First-principles data

Formula & Space group & Method & Remark & Result \\
\hline
BaTiO3 & Amm2 & rev-vdW-DF2 & - & unit cell volume (Z = 2) 133.0 Å³ \\
indium antimonide (InSb) & P4/nmm & r2SCAN & doubtful: it relaxed to a cell whose proportions differ from the given one's by over 8% & unit cell volume 120.2 Å³; number of formula units Z 2 \\
intermetallic MgScAu2 & P63/mmc & LDA & - & unit cell volume 147.0 Å³; number of atoms in the cell 8 \\
intermetallic Ca2Ni2Ga3 & C2/m & r2SCAN & - & unit cell volume 255.1 Å³; number of formula units Z 2 \\
niobium tungsten sulfide (NbW3S8) & Cm & PBE+D3(BJ) & - & unit cell volume (Z = 2) 419.7 Å³ \\
silver selenide (AgSe) & Fm-3m & r2SCAN & - & unit cell volume 164.2 Å³; number of atoms in the cell 8 \\
yttrium iridium aluminum hydride (Y2IrAlH12) & I-42d & r2SCAN & - & unit cell volume 630.4 Å³; number of atoms in the cell 64 \\
SrGeF & C2/m & r2SCAN & - & unit cell volume 250.6 Å³; number of atoms in the cell 12 \\
strontium lead hafnium oxide (Sr3PbHf2O9) & P-3m1 & PBEsol & - & unit cell volume (Z = 1) 212.2 Å³; volume per atom 14.15 Å³ \\
Zn4S3Se & Pm & PET-MAD-S 1.6 (machine-learned potential) & - & unit cell volume 326.1 Å³; number of atoms in the cell 16; volume per atom 20.38 Å³ \\
Ti2VN3 & I4/mmm & PBEsol & - & unit cell volume 108.4 Å³; number of atoms in the cell 12 \\
CsCaP & P4/nmm & r2SCAN & - & unit cell volume (Z = 2) 208.9 Å³ \\